According to r2SCAN+rVV10, CrMn4Te8 (space group C2/m) has a bulk modulus B_0 of 44 GPa.